{"compound": "LaMnAl6", "space_group": "P4/mmm, #123", "method": "LDA", "bulk elastic modulus [GPa]": 85}